When C10H10HgI2N4 (P-1) is calculated with r2SCAN+rVV10, the energy above the convex hull is 260 meV atom⁻¹, the crystal binding energy relative to isolated atoms is 4.57 eV/atom, the calculated density is 3.05 g cm⁻³ and the ΔE_f with SOC is -0.004 eV/atom.